Computed values

According to hybrid DFT (HSE06), the Sn<sub>Ta</sub> defect in amorphous Ta<sub>2</sub>O<sub>5</sub> (remark: this method failed its lab check; a learned potential made the glass) has a standard deviation over sites of the transition level above valence band (0/-1) of 0.14 eV, a standard deviation over sites of the transition level above valence band (-1/-2) of 0.27 eV, a standard deviation over sites of the transition level above valence band (-2/-3) of 0.38 eV and a standard deviation over sites of the transition level above valence band (-1/-3) of 0.12 eV.
According to hybrid DFT (HSE06), the Sr<sub>Y</sub> defect in amorphous Y<sub>2</sub>O<sub>3</sub> (remark: this method failed its lab check; a learned potential made the glass) has a standard deviation over sites of the transition level above valence band (0/-1) of 0.35 eV.
According to hybrid DFT (HSE06), the C<sub>O</sub> defect in amorphous HfO<sub>2</sub> (remark: this method failed its lab check; a learned potential made the glass) has a standard deviation over sites of the transition level above valence band (+2/+1) of 0.40 eV, a standard deviation over sites of the transition level above valence band (+1/0) of 0.41 eV, a standard deviation over sites of the transition level above valence band (0/-1) of 0.55 eV, a standard deviation over sites of the transition level above valence band (-1/-2) of 0.36 eV, a standard deviation over sites of the transition level above valence band (+2/0) of 0.29 eV and a standard deviation over sites of the transition level above valence band (0/-2) of 0.31 eV.
According to hybrid DFT (HSE06), the Au<sub>Al</sub> defect in amorphous Al<sub>3</sub>NO<sub>3</sub> (remark: this method failed its lab check in oxides; a learned potential made the glass) has a standard deviation over sites of the transition level above valence band (0/-1) of 0.47 eV, a standard deviation over sites of the transition level above valence band (-1/-2) of 0.40 eV and a standard deviation over sites of the transition level above valence band (0/-2) of 0.40 eV.
According to hybrid DFT (HSE06), interstitial N in amorphous Ga2O3 (remark: this method failed its lab check; a learned potential made the glass; often metastable) has a standard deviation over sites of the transition level above valence band (-1/-2) of 0.52 eV.
At the hybrid DFT (HSE06) level, the Zr<sub>Hf</sub> defect in amorphous La<sub>2</sub>Hf<sub>2</sub>O<sub>7</sub> (remark: this method failed its lab check; a learned potential made the glass; the carrier often lies away from the defect) shows a standard deviation over sites of the transition level above valence band (+1/0) of 0.08 eV.